{"compound": "ScCuSe2", "space_group": "P-421m", "method": "GAM", "remark": "doubtful", "direction-averaged optical dielectric constant": 11.66, "orientationally averaged refractive index in the long-wavelength limit": 3.415}
{"compound": "InAl2P3", "space_group": "Cc", "method": "DFT (r2SCAN)", "direction-averaged optical dielectric constant": 8.012, "orientationally averaged refractive index in the long-wavelength limit": 2.831}
{"compound": "RbNaAuAs", "space_group": "Ama2", "method": "DFT (PBEsol)", "remark": "doubtful", "direction-averaged optical dielectric constant": 8.970, "orientationally averaged refractive index in the long-wavelength limit": 2.995}
{"compound": "PGaSO6", "space_group": "P312", "method": "r2SCAN+D3(BJ)", "remark": "doubtful", "direction-averaged optical dielectric constant": 6.711, "orientationally averaged refractive index in the long-wavelength limit": 2.591}